Computed values

- tetragonal BaSr₈La₃O₁₂ (P4/mmm): r²SCAN, for the best-conducting or the mean polarisation photon energy at which the imaginary part of the interband dielectric function reaches 1 (highest-conductivity polarization or polarization average) 0.71 eV, lowest plasmon energy for the electric field along the most conductive direction or averaged over directions 1.76 eV